Be3SeS2 (Cmc21) was studied in HSE06, where its magnetic moment equals 0.00 μB/formula unit.